First-principles data

With vdW-DF-C09, we obtain for B3Al3N4P2 [Cm, no. 8] a unit cell volume of 260.4 Å³ and a number of formula units Z of 2. With optB88-vdW, we obtain for CoPS3 [C2/m] a unit cell volume (Z = 4) of 357.6 Å³.